DFT results

- potassium sodium tin phosphide (K3Na2SnP3) (space group Cmce), nickel at the tin position: HSE (2+/1+) thermodynamic transition level above the valence band edge 0.42 eV, (2+/1+) thermodynamic transition level below the conduction band edge 1.40 eV, (1+/1-) thermodynamic transition level above the valence band edge 0.89 eV, (1+/1-) thermodynamic transition level below the conduction band edge 0.93 eV, (1-/2-) thermodynamic transition level above the valence band edge 1.53 eV, (1-/2-) thermodynamic transition level below the conduction band edge 0.30 eV